First-principles data

At the r²SCAN+DMFT on the frontier bands at 600 K level, BiCrO4 [I41/a, No. 88] (bands: r2scan, kelvin: 600) shows an instantaneous local moment along one axis by DMFT on the frontier bands of 1 μB. At the r²SCAN linear response, Monte Carlo level, Ba2VO4 [I4/mmm, No. 139] (transition: Néel) shows a Néel temperature by linear response of 88 K. According to r2SCAN, AgF3 [Fd-3m, No. 227] has a calculated band gap of 0.00 eV. At the r2SCAN level, YTiCoSn [F-43m, No. 216] shows a calculated band gap of 0.00 eV. At the PBEsol level, HfTi3H8 [I4/mmm] shows a bulk modulus of 150 GPa. According to r2SCAN, Bi2HgTe3 [P-3m1, No. 164] has a formation energy of -0.20 eV per atom. At the HSE06 level, MgSeO4 [Cmcm] shows a calculated band gap of 5.48 eV. According to HSE06, LiNd2HO3 [Immm, No. 71] (remark: 4f levels left out) has a calculated least direct gap of 4.19 eV.